According to HSE06, tetragonal Fe₂Cu₃ [No. 139] has a cell volume (10 atoms) of 124.8 Å³. According to r2SCAN, CuAlZrS4 [P4122] has a cell volume of 532.0 Å³, a number of atoms in the cell of 28 and a volume per atom of 19.00 Å³.